DFT results

SrLaAl3O7 (Cmm2), at T = 600 K / r2SCAN meta-GGA / lattice thermal conductivity: 2.0 W/(m K) / κL (isotopically pure): 2.0 W/(m K) / κph with boundary scattering for 100 nm grains: 1.8 W/(m K) / thermal diffusivity of the lattice: 0.73 mm²/s / constant-volume heat capacity: 2.75 MJ/(m³ K) / specific-heat-weighted anharmonic phonon linewidth in percent of frequency: 4.8
β-GaO(OH) (Pmn2_1), at T = 300 K / r2SCAN meta-GGA / lattice thermal conductivity: 12 W/(m K) / κL (isotopically pure): 13 W/(m K) / κph with boundary scattering for 100 nm grains: 8.4 W/(m K) / thermal diffusivity of the lattice: 4.1 mm²/s / constant-volume heat capacity: 3.06 MJ/(m³ K) / specific-heat-weighted anharmonic phonon linewidth in percent of frequency: 1.7
Ba2MgIrO6 (Fm-3m), at 300 K / r2SCAN meta-GGA / lattice thermal conductivity: 8.2 W/(m K) / κL (isotopically pure): 8.2 W/(m K) / κph with boundary scattering for 100 nm grains: 5.2 W/(m K) / thermal diffusivity of the lattice: 3.2 mm²/s / constant-volume heat capacity: 2.53 MJ/(m³ K) / specific-heat-weighted anharmonic phonon linewidth in percent of frequency: 1.5
LaInS3 (Pnma), at T = 300 K / r2SCAN meta-GGA / lattice thermal conductivity (κl) along [100]: 1.5 W/(m K) / κph ∥ b: 2.1 W/(m K) / c-axis phonon thermal conductivity kph: 1.6 W/(m K)
Cs3InS3 (C2/m), at T = 300 K / r2SCAN+rVV10 / lattice thermal conductivity: 0.55 W/(m K) / κL (isotopically pure): 0.55 W/(m K) / κph with boundary scattering for 100 nm grains: 0.46 W/(m K) / thermal diffusivity of the lattice: 0.51 mm²/s / constant-volume heat capacity: 1.08 MJ/(m³ K) / specific-heat-weighted anharmonic phonon linewidth in percent of frequency: 6.3
YScO3 (R-3), at T = 300 K / r2SCAN meta-GGA / lattice thermal conductivity (κl) along [100]: 9.8 W/(m K) / κph ∥ b: 9.8 W/(m K) / c-axis phonon thermal conductivity kph: 9.5 W/(m K); vs experiment: YScO3 (cubic sesquioxide, Ia-3): thermal conductivity 4.1 W/(m K) (single crystal, undoped)
BaSr2MgSi2O8 (P-3m1), at 300 K / r2SCAN meta-GGA / lattice thermal conductivity: 2.8 W/(m K) / κL (isotopically pure): 2.9 W/(m K) / κph with boundary scattering for 100 nm grains: 2.4 W/(m K) / thermal diffusivity of the lattice: 1.2 mm²/s / constant-volume heat capacity: 2.33 MJ/(m³ K) / specific-heat-weighted anharmonic phonon linewidth in percent of frequency: 2.9
In7AlAs8 (F-43m), at T = 600 K / r2SCAN+rVV10 / lattice thermal conductivity: 6.8 W/(m K) / κL (isotopically pure): 6.8 W/(m K) / κph with boundary scattering for 100 nm grains: 3.2 W/(m K) / thermal diffusivity of the lattice: 4.6 mm²/s / constant-volume heat capacity: 1.49 MJ/(m³ K) / specific-heat-weighted anharmonic phonon linewidth in percent of frequency: 2.0